First-principles data

tetragonal TaPt2Ni (I4/mmm, #139)
functional: BEEF-vdW
unit-cell volume (Z = 2): 119.6 Å³
volume per atom: 14.95 Å³

rhombohedral GeBiSbTe4 (R3m, #160)
functional: rev-vdW-DF2
cell volume (hexagonal axes, 21 atoms): 669.9 Å³
volume per atom: 31.90 Å³

TaRuCo (P63/mmc)
functional: r²SCAN
conventional cell volume: 81.61 Å³
number of atoms in the cell: 6

tetragonal Ca2AuCu (P4/mmm, #123)
functional: optPBE-vdW
unit cell volume: 93.72 Å³
number of formula units Z: 1

Al2B2N2SbAs (Cm)
functional: vdW-DF-cx
cell volume (16 atoms): 218.6 Å³

monoclinic Cu2ZnGeTe3S (Cm, #8)
functional: r2SCAN+rVV10
volume of the conventional unit cell (Z = 2): 390.7 Å³

monoclinic Cs2AgCoI2Cl4 (C2/m, #12)
functional: r²SCAN
conventional cell volume (Z = 2): 665.5 Å³

cubic NiLi (Pm-3m, #221)
functional: GGA-PBE
volume of the unit cell: 22.44 Å³
number of formula units Z: 1